DFT results

r²SCAN shifted to the HSE06 gap run on BiGa2OF7 (Imm2) finished: n(0) = 1.61, ε_inf = 2.58, n at 589 nm = 1.63, birefringence in the long-wavelength limit = 0.026, double refraction for 589 nm light = 0.030, Abbe's number = 44
r²SCAN+D3 run on amorphous Ge35Ga10Si8Te47 (remark: a learned potential made the glass) finished: per-atom formation energy = 0.018 eV/atom